HfNi₃Zn₂ (P3̄m1, #164), copper substituting for zinc (next to 3 Hf, 8 Ni and 3 Zn), 1 in every 12 substituted; r²SCAN+rVV10; density of states within about 0.4 eV of the Fermi level: 0.583 states/eV per atom
ordered HfS₀.₄Se₁.₂Te₀.₄ (P3m1, #156), (0001) biaxial strain, ε = +1.2%; v2-sregTM; density of states within about 0.4 eV of the Fermi level: 0.195 states/eV per atom
trichromium dicarbide (Cmcm, #63); HSE12s (remark: doubtful: the run may have ended in a false, metastable or unconverged electronic or spin state); density of states within about 0.4 eV of the Fermi level: 0.461 states/eV per atom
NaBaTa₂O₆ (C2/m, #12); HSE12s; density of states within about 0.4 eV of the Fermi level: 0.154 states/eV per atom
La₃CuAl₃Si₂ (P31m, #157), neutral aluminum vacancy, 27-site supercell; vdW-DF-cx; density of states within about 0.4 eV of the Fermi level: 0.485 states/eV per atom
Zr₂TiV₃O₂ (Imm2, #44); hybrid DFT (HSE06); density of states within about 0.4 eV of the Fermi level: 0.485 states/eV per atom; highest zone-centre vibration of the computed cell: 512.4 cm⁻¹
MgZr₃Pt₂PdAl₂ (Cm, #8), neutral magnesium-on-platinum antisite, 27-site supercell; hybrid DFT (HSE06); density of states within about 0.4 eV of the Fermi level: 0.398 states/eV per atom
TiSnSe4 (P-1), Hf substituting for Sn, 1 in 4; rVV10 (remark: doubtful: the cells may differ in a second way, such as a distortion that only some of them made, so their differences needn't come from the stated change); density of states within about 0.4 eV of the Fermi level: 0.377 states/eV per atom
SrAg₅Al₇ (Imm2, #44), palladium substituting for silver (12-fold site), 20% Pd doping; DFT-PBEsol; density of states within about 0.4 eV of the Fermi level: 0.301 states/eV per atom
PbGe₂Se₃ (Cmcm, #63); HSE12s; density of states within about 0.4 eV of the Fermi level: 0.061 states/eV per atom
TiNb₃C₂N₂ (R3m, #160), oxygen substituting for carbon (next to 3 Nb and 3 Ti), 1 in every 8 substituted; DFT (LDA); density of states within about 0.4 eV of the Fermi level: 0.354 states/eV per atom
Fe₄Pt₃Ni₇ (P4/mmm, #123); MVS; density of states within about 0.4 eV of the Fermi level: 0.928 states/eV per atom; spin polarisation near the Fermi level: -66.17 %; largest spin moment on one atom: 2.995 μB